First-principles data

When Al1 In3 Y4 in No. 123 is calculated with r2SCAN meta-GGA (remark: metallic, and in good metals electrons carry most of the heat), the B/G is 2.29, the longitudinal sound velocity is 4.12 km s⁻¹, the transverse sound velocity is 2.16 km s⁻¹, the average elastic wave velocity v$_m$ is 2.42 km s⁻¹, the Θ$_D$ is 244 K and the minimum phonon thermal conductivity is 0.54 W m-1 K-1.

When Sr2Pt4SnGe3 in P-4m2 is calculated with r2SCAN meta-GGA, the width of the photon-energy range with hyperbolic dispersion is 0.00 eV and the average interband dielectric loss factor ε″ over the 800–2500 nm band is 34.